Calculated properties

Q: What does DFT (PBEsol) give for tetragonal Bi2 O2 Se1 (space group I4/mmm)?
A: The unit-cell volume (10 atoms) is 182.7 Å³.

Task: estimate the SevenNet-0 (machine-learned potential) result for tetragonal Mg-Pd-Cu compound Mg4PdCu3 (space group P4/mmm).
Answer: unit-cell volume 125.9 Å³ and number of formula units Z 1

Q: What does BEEF-vdW give for Mg3Cd3S4Se2 (space group P4mm)?
A: The unit-cell volume is 248.8 Å³ and the number of atoms in the cell is 12.

Task: estimate the DFT-LDA result for monoclinic Nb-Mo-Ir-Pt compound Nb2Mo4IrPt (space group Pm).
Answer: unit-cell volume (8 atoms) 123.4 Å³ and volume per atom 15.42 Å³

Task: estimate the DFT (PBEsol) result for orthorhombic hafnium platinum silicide (HfPtSi) (space group Pnma).
Answer: unit-cell volume 189.0 Å³ and number of formula units Z 4

Task: estimate the PET-OMAD-S+D3(BJ) (machine-learned potential) result for Ga4Se3S (space group P3m1).
Answer: unit-cell volume 177.1 Å³ and number of formula units Z 1

Task: estimate the DFT (r2SCAN) result for rhombohedral Re-Pt compound RePt3 (space group R-3m).
Answer: unit-cell volume (hexagonal axes) 362.4 Å³, number of formula units Z 6 and volume per atom 15.10 Å³

Task: estimate the DFT (PBE) result for Ti2CS (space group P63/mmc).
Answer: unit-cell volume 100.1 Å³ and number of atoms in the cell 8

Q: What does DFT (r2SCAN) give for In2Te3 (space group Imm2)?
A: The unit-cell volume is 373.5 Å³ and the number of formula units Z is 2.

Task: estimate the DFT (r2SCAN) result for rhombohedral Ba-Cu-Ag compound BaCu2Ag (space group R-3m).
Answer: unit-cell volume (hexagonal axes, Z = 3) 281.6 Å³

Q: What does BLYP give for trigonal strontium zinc aluminum arsenide (SrZnAl2As) (space group P3m1)?
A: The unit-cell volume is 126.6 Å³ and the number of formula units Z is 1.

Q: What does r2SCAN+rVV10 give for tetragonal thallium mercury tin selenide (Tl2HgSnSe4) (space group I-42m)?
A: The unit-cell volume (Z = 2) is 446.7 Å³.

Task: estimate the DFT (r2SCAN) result for tetragonal bismuth indium niobium oxide (BiInNbO6) (space group P42nm).
Answer: unit-cell volume 238.5 Å³ and number of atoms in the cell 18

Task: estimate the EAM (force field) result for orthorhombic Ta-W-Ti compound Ta3W4Ti (space group Pmm2).
Answer: unit-cell volume 139.0 Å³ and number of atoms in the cell 8

Task: estimate the vdW-DF3-opt2 result for A15 Mo3Si (space group Pm-3n).
Answer: unit-cell volume 116.6 Å³ and number of atoms in the cell 8

Task: estimate the DFT (r2SCAN) result for rhombohedral tin indium nitride (Sn2InN) (space group R-3m).
Answer: unit-cell volume (hexagonal axes, 12 atoms) 249.9 Å³

Q: What does GFN1-xTB (tight binding) give for WZ InP?
A: The unit-cell volume is 106.8 Å³ and the number of formula units Z is 2.

Task: estimate the SCAN result for orthorhombic Nb-Mo compound NbMo (space group Cmmm).
Answer: unit-cell volume 66.22 Å³ and number of atoms in the cell 4

Q: What does DFT (r2SCAN) give for trigonal cobalt gallium germanide (Co2Ga2Ge) (space group P-3m1)?
A: The unit-cell volume is 66.39 Å³, the number of formula units Z is 1 and the volume per atom is 13.28 Å³.

Q: What does r2SCAN+rVV10 give for tetragonal Pd-Au compound PdAu (space group I41/amd)?
A: The unit-cell volume (Z = 4) is 127.4 Å³ and the volume per atom is 15.92 Å³.

Q: What does rMS-RPBEl give for monoclinic cesium chromium telluride (CsCrTe2) (space group C2/m)?
A: The unit-cell volume is 270.3 Å³ and the number of atoms in the cell is 8.

Q: What does DFT (r2SCAN) give for TcPdAl2 (space group P4/mmm)?
A: The unit-cell volume is 55.60 Å³ and the number of atoms in the cell is 4.

Task: estimate the DFT (PBEsol) result for tetragonal lead telluride (PbTe2) (space group I4/mcm).
Answer: unit-cell volume (12 atoms) 382.8 Å³

Task: estimate the PET-OMat-S (machine-learned potential) result for tetragonal La-Sc-Zn compound La2ScZn (space group P4mm).
Answer: unit-cell volume (Z = 1) 110.7 Å³ and volume per atom 27.67 Å³